Simulation summary

r2SCAN meta-GGA gives trigonal Cs3ScV2O8 in P-3m1 a unit cell volume (Z = 1) of 252.6 Å³.

MACE-MPA-0 (machine-learned potential) gives tetragonal Co2RhAl in P4/mmm a unit cell volume of 50.08 Å³, a number of atoms in the cell of 4 and a volume per atom of 12.52 Å³.

PET-OMat-S (machine-learned potential) gives CaAu2SiGe in Fmm2 a unit cell volume of 405.5 Å³, a number of atoms in the cell of 20 and a volume per atom of 20.27 Å³.

r2SCAN+U gives rhombohedral AlVO3 in R3c a unit cell volume (hexagonal axes) of 279.9 Å³ and a number of formula units Z of 6.

r2SCAN meta-GGA gives orthorhombic LaMnIn in Imma a unit cell volume (Z = 4) of 300.6 Å³.

DFT-LDA gives rhombohedral Sb2S3 (antimony trisulfide) in R-3m a unit cell volume (hexagonal axes) of 341.1 Å³ and a number of formula units Z of 3.

DFT (PBEsol) gives monoclinic AgBO2 (silver metaborate) in C2/m a unit cell volume of 196.4 Å³ and a number of formula units Z of 4.

r2SCAN+rVV10 predicts that monoclinic Na2Be(CO3)2 in C2/c has a unit cell volume (44 atoms) of 475.2 Å³ and a volume per atom of 10.80 Å³.

r2SCAN meta-GGA gives orthorhombic CsNbO2F2 in Amm2 a unit cell volume of 207.6 Å³ and a number of formula units Z of 2.

DFT-LDA gives MgTiAuZn in F-43m a unit cell volume (Z = 4) of 249.0 Å³.

r2SCAN meta-GGA predicts that rhombohedral SrCaSSe in R3m has a unit cell volume (hexagonal axes) of 322.0 Å³, a number of atoms in the cell of 12 and a volume per atom of 26.83 Å³.

r2SCAN meta-GGA gives LiMgTi4N6 in Pmmm a unit cell volume of 112.9 Å³, a number of atoms in the cell of 12 and a volume per atom of 9.410 Å³.

r2SCAN meta-GGA gives hexagonal UTaB4 in P6/mmm a unit cell volume of 60.60 Å³ and a number of atoms in the cell of 6.

r2SCAN meta-GGA predicts that tetragonal KNaH2 in P4/mmm has a unit cell volume of 73.68 Å³, a number of formula units Z of 1 and a volume per atom of 18.42 Å³.

r2SCAN+U gives Ba2MnNbO6 in I4/mmm a unit cell volume (20 atoms) of 269.4 Å³.

r2SCAN meta-GGA predicts that Cr2Ru3Al in P-3m1 has a unit cell volume (Z = 1) of 79.20 Å³.

DFT (PBEsol) gives In5Te6 in C2/m a unit cell volume of 658.2 Å³ and a number of formula units Z of 2.

r2SCAN+rVV10 gives orthorhombic HoScO2Br2 in Amm2 a unit cell volume (12 atoms) of 237.7 Å³.

r2SCAN+rVV10 predicts that cubic HfRhCo4 in F-43m has a unit cell volume (Z = 4) of 303.0 Å³.

r2SCAN meta-GGA predicts that hexagonal VCu3 in P6_3/mmc has a unit cell volume (Z = 2) of 99.43 Å³.

DFT (PBEsol) predicts that corundum-type gallium oxide has a unit cell volume (hexagonal axes, Z = 6) of 291.0 Å³ and a volume per atom of 9.701 Å³.

r2SCAN+rVV10 gives orthorhombic K2InBi in Pbcm a unit cell volume (Z = 4) of 577.8 Å³.

r2SCAN meta-GGA gives tetragonal Y2CuZn4Al3 in P-4m2 a unit cell volume of 179.1 Å³ and a number of atoms in the cell of 10.

DFT (PBEsol) predicts that ZrSi2CGe2 in Imm2 has a unit cell volume of 221.6 Å³ and a number of atoms in the cell of 12.